First-principles data

## In0.1875Ga0.8125As0.5625P0.4375/In0.1875Ga0.8125As0.4375P0.5625 heterojunction, coherently strained to (001)-oriented GaAs
HSE06+SOC results
ΔEc (second layer relative to the first layer): 0.0717 eV
ΔEv (first layer relative to the second layer): 0.0564 eV
calculated bandgap of the first layer: 1.52 eV
calculated bandgap of the second layer: 1.65 eV

## Zr5VC6 (space group C2/m)
SevenNet-0 (machine-learned potential) results
Hill shear modulus: 139.6 GPa
Young's modulus E in the Hill approximation: 353.5 GPa
Poisson's ratio (Hill): 0.266
vL (polycrystal): 8.301 km s⁻¹
aggregate shear-wave velocity VS: 4.686 km s⁻¹
θD from the mean sound velocity: 666.8 K

## Ba2Pt3AgSn4 (space group P-4m2)
r2SCAN meta-GGA results
electronic density of states near the Fermi level (within about 0.2 eV): 0.467 states/eV per atom

## TiSi2(001) (Fddd)/PbI2(0001) (P6_3mc) [4H polytype] stack
r2SCAN+rVV10 results
d_min (film–substrate): 2.95 Å

## Br7CsTi2 (space group #11)
r2SCAN+U+rVV10 shifted to the HSE06 gap results
calculated absorption edge offset above Eg: 0.02 eV
threshold energy for direct absorption of 10 per micrometer: 3.81 eV
direct contribution to the absorption coefficient at 589 nm: 0.00 per μm
η_max of an ideal 0.5 μm thick solar cell (direct transitions only): 5.4 %

## hcp Y (space group #194)
r2SCAN+rVV10 results
magnetic moment: 0.69 μB/atom

## PTe3Y4 (space group #65)
r2SCAN+rVV10 results
single-crystal elastic constant C44: 27.9 GPa
single-crystal elastic constant C55: 74.8 GPa
single-crystal elastic constant C66: 28.4 GPa

## La2O2Se (space group #164), conduction-band electrons
HSE06+SOC results
Seebeck coefficient α for a doping density of 1e+18/cm³ at 600 K: -630 μV/K
Seebeck coefficient α for a doping density of 1e+19/cm³ at 600 K: -433 μV/K
Seebeck coefficient α for a doping density of 1e+20/cm³ at 600 K: -245 μV/K
Seebeck coefficient α for a doping density of 1e+21/cm³ at 600 K: -109 μV/K